Simulation summary

Crystal & Space group & Functional & Volume of the conventional unit cell (hexagonal axes, Z = 6) [Å³] \\
\hline
AgTaO$_{3}$ (silver tantalate) & No. 167 & r2SCAN & 363.6 \\